Simulation summary

* Fe₃Al₁₃ (R3c, rhombohedral): r2SCAN volume of the conventional unit cell (hexagonal axes, 96 atoms) 1370 Å³, volume per atom 14.27 Å³
* LiGeSi (R3m, rhombohedral): PBE+D3 volume of the conventional unit cell (hexagonal axes, Z = 3) 166.4 Å³
* NbV₂O₆ (C2/m, monoclinic): r2SCAN volume of the conventional unit cell (36 atoms) 379.4 Å³
* Gd5YN6 (C2/m): r2SCAN volume of the conventional unit cell 366.5 Å³, number of formula units Z 2
* CsIO₄ (P4/nbm, tetragonal): r2SCAN volume of the conventional unit cell (12 atoms) 269.3 Å³
* orthorhombic CaCl₂ (Pnnm, orthorhombic): PET-MAD (a learned potential that was trained on r²SCAN), at its own relaxed structure and not DFT's volume of the conventional unit cell 168.7 Å³, number of formula units Z 2
* ZnCoF₆ (R3̄, rhombohedral): r²SCAN+U volume of the conventional unit cell (hexagonal axes) 270.0 Å³, number of formula units Z 3
* B1 YSb: LDA volume of the conventional unit cell (8 atoms) 222.5 Å³